Simulation summary

Formula	Symmetry	System	Method	Bulk modulus K [GPa]
SrCu$_{6}$Sb$_{2}$	P4/mmm	-	r2SCAN meta-GGA	68
K$_{2}$ZrAs$_{2}$S$_{6}$	P$\bar{3}$	-	r2SCAN+rVV10	36
TiTaZn$_{4}$	F$\bar{4}$3m	-	r2SCAN meta-GGA	142
SrLaCrSnO$_{6}$	Pc	-	r2SCAN+U	173
MgNiSi	P6$_{3}$mc	-	r2SCAN meta-GGA	108
La2Pd2Al3	C2/m	-	r2SCAN meta-GGA	83
Ba$_{2}$SiGeO$_{6}$	P2$_{1}$	-	r2SCAN meta-GGA	57
Ac4N2Se3	C2/m	-	r2SCAN meta-GGA	37
Na$_{3}$Ba$_{3}$As$_{2}$Bi	P$\bar{6}$2m	-	MACE-MPA-0+D3(BJ) (machine-learned potential)	26
YGeS	P4/nmm	-	MACE-MPA-0 (machine-learned potential)	68
In$_{6}$IrSe$_{2}$S	P1	-	r2SCAN+rVV10	41
HfNbS	P4/nmm	-	MS2	103
BaCaAg$_{4}$	Pmmm	1 + 1 superlattice	SevenNet-0 (machine-learned potential)	40
Sn$_{4}$Ge$_{7}$Pb	P3m1	-	GFN1-xTB (tight binding)	58
CuGaSn	F$\bar{4}$3m	-	DFT-LDA	89
Co3IrTe8	C2/m	-	r2SCAN+rVV10	56